DFT results

Formula & Space group & Functional & Remark & Result \\
\hline
SrAg2 & P6/mmm & DFT-r2SCAN & - & unit-cell volume (3 atoms) 79.97 Å³ \\
AgCu2O4 & Pnnm & DFT-PBE & - & unit cell volume (Z = 2) 181.2 Å³ \\
ZnNiSb2 & P-3m1 & DFT-r2SCAN & - & unit-cell volume 78.70 Å³; number of atoms in the cell 4 \\
TiSnS3Se & P3m1 & rev-vdW-DF2 & - & unit cell volume 252.6 Å³; number of atoms in the cell 12; volume per atom 21.05 Å³ \\
Ni3SnTe4 & R-3m & r²SCAN+rVV10 & - & unit cell volume (hexagonal axes) 510.7 Å³; number of atoms in the cell 24 \\
BaPtCd & Pnma & DFT-r2SCAN & - & volume of the unit cell (Z = 4) 318.4 Å³ \\
MgCuGa & I4mm & DFT-PBEsol & - & conventional cell volume 93.18 Å³; number of formula units Z 2 \\
C4H10F4SiS2 & P2_1/c & rVV10 & - & cell volume V 837.2 Å³; number of formula units Z 4; volume per atom 9.967 Å³ \\
Mn2Ti3AlS8 & R-3m & DFT-HSE06 & - & conventional cell volume (hexagonal axes, Z = 3) 824.7 Å³ \\
Mn2B & I4/mcm & DFT-PBE & - & unit cell volume (12 atoms) 106.2 Å³ \\
MoSi2P4 & P6_3/mmc & r²SCAN+rVV10 & - & volume of the conventional unit cell 260.5 Å³; number of formula units Z 2 \\
Si3As4 & P-43m & DFT-PBEsol & - & cell volume 148.2 Å³; number of atoms in the cell 7 \\
MgV2F6 & C2/m & HSE06+D3(BJ) & not the ground state & unit cell volume (Z = 2) 219.0 Å³; volume per atom 12.17 Å³ \\
BaSrHfZrO6 & F-43m & DFT-PBE & - & unit cell volume 587.9 Å³; number of formula units Z 4; volume per atom 14.70 Å³ \\
B2 MgY & Pm-3m & AM05 & - & unit cell volume (2 atoms) 53.56 Å³ \\
K2AgCuTe2 & P-6m2 & DFT-HSE06 & - & cell volume V 187.1 Å³; number of atoms in the cell 6 \\
Cu5NbO4 & P2/c & DFT-r2SCAN & - & unit cell volume 239.6 Å³; number of formula units Z 2 \\
Nb4Se & P42/m & DFT-r2SCAN & - & conventional cell volume (Z = 4) 372.6 Å³ \\
delafossite SmCuO2 & - & r²SCAN+U+rVV10 & - & unit cell volume (hexagonal axes, 12 atoms) 196.3 Å³; volume per atom 16.36 Å³ \\
Ca3RhCu & Pmmn & DFT-r2SCAN & - & conventional cell volume 253.7 Å³; number of formula units Z 2 \\
In2Al5 & I4/mmm & DFT-PBEsol & - & volume of the unit cell (Z = 2) 266.5 Å³; volume per atom 19.03 Å³ \\
Pb2TeSe & P4/mmm & DFT (LDA) & - & unit cell volume 120.9 Å³; number of formula units Z 1 \\
Sc2Cr3O12 & Pbcn & r²SCAN+rVV10 & - & cell volume 1069 Å³; number of atoms in the cell 68; volume per atom 15.72 Å³ \\
PdTeS & Pca21 & DFT-r2SCAN & - & unit-cell volume (Z = 4) 289.4 Å³; volume per atom 24.12 Å³ \\
Ag2AuSbS4 & Pmn2_1 & DFT-r2SCAN & - & unit-cell volume 382.9 Å³; number of atoms in the cell 16; volume per atom 23.93 Å³ \\
NbSe4 & P-1 & r²SCAN+rVV10 & - & unit cell volume (10 atoms) 247.8 Å³; volume per atom 24.78 Å³ \\
Mg2InPN4 & Pmn21 & DFT-r2SCAN & - & unit cell volume (Z = 2) 190.1 Å³ \\
YGaGe & P-62m & DFT-PBEsol & - & unit cell volume (9 atoms) 180.3 Å³ \\
Ga5N2Sb3 & C2 & MACE-MPA-0 (machine-learned potential) & - & conventional cell volume (20 atoms) 420.1 Å³ \\
cotunnite-type BaCl2 & - & r²SCAN+D3(BJ) & - & unit cell volume 349.5 Å³; number of formula units Z 4 \\
LiCdAlF6 & P-31c & DFT-r2SCAN & - & volume of the unit cell (18 atoms) 203.0 Å³ \\
diamond cubic Si & Fd-3m & SevenNet-0 (machine-learned potential) & - & volume of the unit cell 163.1 Å³; number of atoms in the cell 8 \\